Computed values

compound	space group	functional	result
ordered LiAgAuIn₀.₅Al₀.₅	P4̄m2	r2SCAN meta-GGA	resistivity times mean free path along worst axis 11.3 ×10⁻¹⁶ Ω m²
Y₆Sb₂As₃Te	C2/m	r2SCAN+rVV10	resistivity times mean free path along worst axis 42.6 ×10⁻¹⁶ Ω m²
FePd	P4/nmm	r2SCAN meta-GGA	resistivity times mean free path along worst axis 15.2 ×10⁻¹⁶ Ω m²; spin polarisation of current 50 %
Sc₃Al	P6₃/mmc	r2SCAN meta-GGA	resistivity times mean free path along worst axis 24.9 ×10⁻¹⁶ Ω m²; spin polarisation of current 12 %
TaPd₁₂Ga₃	P4/mmm	r2SCAN meta-GGA	resistivity times mean free path along worst axis 25.9 ×10⁻¹⁶ Ω m²
Cu₂AgZn₂	P4/mbm	r2SCAN meta-GGA	resistivity times mean free path along worst axis 12.5 ×10⁻¹⁶ Ω m²
Ba₂PtGaAl₂	P4mm	r2SCAN meta-GGA	resistivity times mean free path along worst axis 118 ×10⁻¹⁶ Ω m²
LaY3Ag4	P4/mmm	r2SCAN meta-GGA	resistivity times mean free path along worst axis 18.5 ×10⁻¹⁶ Ω m²; spin polarisation of current -2 %
ordered W₅Ge₀.₅Si₂.₅	I422	r2SCAN meta-GGA	resistivity times mean free path along worst axis 18.3 ×10⁻¹⁶ Ω m²
Y₂ScRu₂	Immm	r2SCAN meta-GGA	resistivity times mean free path along worst axis 20.0 ×10⁻¹⁶ Ω m²
Sr₂MgIn₂	C2/m	r2SCAN meta-GGA	resistivity times mean free path along worst axis 28.2 ×10⁻¹⁶ Ω m²
La₂Rh₅Ga₂Sn	P4/mbm	r2SCAN meta-GGA	resistivity times mean free path along worst axis 45.3 ×10⁻¹⁶ Ω m²
Ba₂BiAs	Cmcm	r2SCAN+rVV10	resistivity times mean free path along worst axis 323 ×10⁻¹⁶ Ω m²
Sr₂Ca₆Mn₈O₂₃	Pmm2	r2SCAN+U	resistivity times mean free path along worst axis 191 ×10⁻¹⁶ Ω m²; spin polarisation of current 100 %
La₄GeSeS₂	P2/m	r2SCAN+rVV10	resistivity times mean free path along worst axis 24.8 ×10⁻¹⁶ Ω m²
Ti₃Mn	P4/mmm	r2SCAN meta-GGA	resistivity times mean free path along worst axis 21.9 ×10⁻¹⁶ Ω m²
La₂RuAl	P6₃cm	r2SCAN meta-GGA	resistivity times mean free path along worst axis 31.4 ×10⁻¹⁶ Ω m²
Sr₃Rh₆As₅	Pmmn	r2SCAN meta-GGA	resistivity times mean free path along worst axis 127 ×10⁻¹⁶ Ω m²
Ca2Rh2Zn	C2/c	r2SCAN meta-GGA	resistivity times mean free path along worst axis 29.8 ×10⁻¹⁶ Ω m²
Ti₃Cu₂Zn	P2/m	r2SCAN meta-GGA	resistivity times mean free path along worst axis 26.1 ×10⁻¹⁶ Ω m²; spin polarisation of current -17 %
ordered Mg₀.₅Zn₀.₅Al₂	Cmc2₁	r2SCAN meta-GGA	resistivity times mean free path along worst axis 8.42 ×10⁻¹⁶ Ω m²
MnNi₂Cu	P4/mmm	r2SCAN meta-GGA	resistivity times mean free path along worst axis 11.2 ×10⁻¹⁶ Ω m²; spin polarisation of current 61 %
Sr2MgAu2	Immm	r2SCAN meta-GGA	resistivity times mean free path along worst axis 22.3 ×10⁻¹⁶ Ω m²
Ni₄Al₃Ge	R3	r2SCAN meta-GGA	resistivity times mean free path along worst axis 18.0 ×10⁻¹⁶ Ω m²
Ca₅Ge₄	C2/m	r2SCAN meta-GGA	resistivity times mean free path along worst axis 152 ×10⁻¹⁶ Ω m²
Ti₅Ir₆Cu	Immm	r2SCAN meta-GGA	resistivity times mean free path along worst axis 52.1 ×10⁻¹⁶ Ω m²
PtCu₆Au₃	P2₁/m	r2SCAN meta-GGA	resistivity times mean free path along worst axis 14.3 ×10⁻¹⁶ Ω m²
La₂PtAgZn	P2₁/m	r2SCAN meta-GGA	resistivity times mean free path along worst axis 34.0 ×10⁻¹⁶ Ω m²
Sc₅AgIn₄	P4/mmm	r2SCAN meta-GGA	resistivity times mean free path along worst axis 22.6 ×10⁻¹⁶ Ω m²; spin polarisation of current -10 %
MnZn₁₅	P6̄m2	r2SCAN meta-GGA	resistivity times mean free path along worst axis 17.0 ×10⁻¹⁶ Ω m²; spin polarisation of current 34 %
CoAgZn₂	P4/mmm	r2SCAN meta-GGA	resistivity times mean free path along worst axis 23.0 ×10⁻¹⁶ Ω m²
IrPd2In4	I4/mmm	r2SCAN meta-GGA	resistivity times mean free path along worst axis 10.6 ×10⁻¹⁶ Ω m²